With r²SCAN+U, we obtain for monoclinic MnMgNa2F6 (P2_1/c) a magnetic moment of 5.0 μB per formula unit.
Calculations on rhombohedral PdPtCo3 (R3m) with DFT-LDA (remark: another spin order may be lower) yield a net moment of 5.78 μB/formula unit.
With DFT (PBE), we obtain for orthorhombic Hf2MgO5 (Cmcm) a total magnetic moment of 0.00 μB per formula unit.
With DFT (PBEsol), we obtain for tetragonal Al4Ni2PtCo (P4mm) a total magnetization of 0.39 μB per formula unit.
With PBEsol+U, we obtain for cubic NiUBa2O6 (Fm-3m) a net magnetic moment of 2.00 μB/formula unit.
Calculations on tetragonal Re2CaB2 (I4/mmm) with DFT (PBE) yield a net magnetic moment of 0.00 μB per formula unit.
Calculations on NaTl3Mo2O8 (P-3m1) with r2SCAN meta-GGA yield a net moment per formula unit of 0.00 μB.
With r2SCAN meta-GGA, we obtain for Au2InGaTe4 (Pccm) a total magnetic moment per formula unit of 0.00 Bohr magnetons.
Calculations on cubic FeF3 (Pm-3m) with r2SCAN meta-GGA yield a magnetic moment of 0.00 μB/formula unit.
With r2SCAN meta-GGA, we obtain for tetragonal Nb3Ge2 (P4/mbm) a magnetic moment per formula unit of 0.00 μB.
With r²SCAN+rVV10, we obtain for Ca2Ir (Fd-3m) a magnetic moment of 0.00 μB/formula unit.
Calculations on orthorhombic HfCdTlF7 (Cmcm) with PBE0 yield a magnetic moment per formula unit of 0.00 μB.
With r²SCAN+rVV10, we obtain for cubic perovskite CsCaBr3 (Pm-3m) a total magnetic moment of 0.00 μB per formula unit.
With r2SCAN meta-GGA, we obtain for MnNiZn (P4mm) a total spin moment of 4.40 μB/formula unit.
Calculations on Na3MgAs (P4/nmm) with r2SCAN meta-GGA yield a total magnetic moment of 0.00 μB/formula unit.
With DFT-LDA, we obtain for trigonal Fe2In2STe3 (P3m1) (remark: another spin order may be lower) a total magnetic moment of 4.39 μB per formula unit.
Calculations on scheelite-type CrSrO4 with r2SCAN meta-GGA yield a magnetic moment per formula unit of 0.00 μB.
Calculations on Cd3AsI3 (Amm2) with r2SCAN meta-GGA yield a net moment of 0.00 μB/formula unit.
Calculations on triclinic NbRbO3 with DFT (PBE) yield a net moment of 0.00 μB/formula unit.
Calculations on orthorhombic Sn2Hg3Fe2 (Pnma) with DFT (PBE) yield a net moment of 0.00 μB/formula unit.
With r2SCAN meta-GGA, we obtain for orthorhombic CdCu2SiSeS3 (Pmn2_1) a magnetic moment per formula unit of 0.00 μB.
Calculations on hexagonal VSSe (P-6m2) with PBE+D3(BJ) (remark: another spin order may be lower) yield a magnetic moment of 0.8 μB/formula unit.
Calculations on U2PN2 (P-3m1) with r2SCAN meta-GGA yield a magnetic moment of 3.0 μB per formula unit.
With r2SCAN meta-GGA, we obtain for cubic TlCdMgEu (F-43m) a total spin moment of 0.00 μB/formula unit.